First-principles data

compound  space group  functional  result
Sb2Te2S  No. 160  MACE-MPA-0+D3(BJ) (machine-learned potential)  unit cell volume (hexagonal axes, Z = 3) 425.8 Å³; volume per atom 28.39 Å³
CoRu2Ni2 intermetallic  No. 107  PET-OMat-S (machine-learned potential)  unit cell volume 120.1 Å³; number of atoms in the cell 10; volume per atom 12.01 Å³
ScAg5As (scandium silver arsenide)  No. 123  HSE06  unit cell volume (7 atoms) 137.6 Å³
GeCSi6  No. 8  r2SCAN  unit cell volume (Z = 2) 289.3 Å³
YCrO3  Pnma  r²SCAN+U  unit cell volume (Z = 4) 219.0 Å³
Y4ZrScZn6 intermetallic  No. 12  PBEsol  unit cell volume (Z = 2) 491.1 Å³; volume per atom 20.46 Å³
RaCd2As2 (radium cadmium arsenide)  No. 62  HSEsol  unit cell volume (Z = 4) 542.6 Å³
Au4Be3  Im-3m  PBEsol  unit cell volume 192.5 Å³; number of atoms in the cell 14
wurtzite BP  -  PET-MAD-S 1.6 (machine-learned potential)  unit cell volume 46.87 Å³; number of formula units Z 2
CdZnS2  P-4m2  PBE+D3  unit cell volume 89.60 Å³; number of formula units Z 1
Rb3Tl3CaCl8  R-3m  r²SCAN+rVV10  unit cell volume (hexagonal axes) 1576 Å³; number of atoms in the cell 45
RbMgH2F  No. 123  PET-MAD-S 1.6 (machine-learned potential)  unit cell volume (5 atoms) 67.82 Å³; volume per atom 13.56 Å³
C18H10Cl2O2S2  No. 14  r²SCAN+D3(BJ)-ATM  unit cell volume 756.9 Å³; number of atoms in the cell 68
RaAuSb  P63/mmc  r²SCAN+rVV10  unit cell volume (6 atoms) 194.9 Å³
RbPuCl6 (rubidium plutonium chloride)  No. 163  r²SCAN+U  unit cell volume 543.4 Å³; number of atoms in the cell 16
Ba2FeTaO6 (barium iron tantalum oxide)  No. 123  PET-OMat-S (machine-learned potential)  unit cell volume 138.8 Å³; number of atoms in the cell 10
galena (PbS)  Fm-3m  r2SCAN  unit cell volume 212.6 Å³; number of formula units Z 4
InGaPAs  P3m1  PBEsol  unit cell volume 96.09 Å³; number of formula units Z 1
Li2Be2SbAs  No. 115  r2SCAN  unit cell volume 91.50 Å³; number of formula units Z 1; volume per atom 15.25 Å³
SnSi11 (tin silicide)  No. 21  SevenNet-0 (machine-learned potential)  unit cell volume (24 atoms) 393.7 Å³
Zr36TaGe17N18  No. 187  PBEsol  unit cell volume 1117 Å³; number of atoms in the cell 72
NaBiTe2 (sodium bismuth telluride)  No. 156  PBE  unit cell volume (Z = 1) 167.7 Å³; volume per atom 41.93 Å³
kesterite Cu2MgSnS4  -  r2SCAN  unit cell volume (16 atoms) 329.6 Å³
Fr4ZrTe4 (francium zirconium telluride)  No. 42  PBEsol  unit cell volume (Z = 4) 1847 Å³
Ga2PF  R3m  rev-vdW-DF2  unit cell volume (hexagonal axes, 12 atoms) 220.1 Å³; volume per atom 18.34 Å³
Zn4SSeTe2  No. 160  PBEsol  unit cell volume (hexagonal axes) 582.0 Å³; number of formula units Z 3; volume per atom 24.25 Å³
Sm2Mn3O8 (samarium manganese oxide)  No. 12  r²SCAN+U  unit cell volume (Z = 2) 327.1 Å³
Tl2CdSnTe4 (thallium cadmium tin telluride)  No. 121  r²SCAN+rVV10  unit cell volume 522.6 Å³; number of atoms in the cell 16; volume per atom 32.66 Å³
Lu7ScW8O32 (lutetium scandium tungsten oxide)  No. 5  r²SCAN+U  unit cell volume (96 atoms) 1121 Å³
TlSbTeSe  No. 11  r²SCAN+rVV10  unit cell volume 245.9 Å³; number of formula units Z 2
V3CrMn intermetallic  No. 63  r²SCAN+rVV10  unit cell volume 240.6 Å³; number of atoms in the cell 20; volume per atom 12.03 Å³
wurtzite CdSe  No. 186  AM05  unit cell volume (4 atoms) 116.2 Å³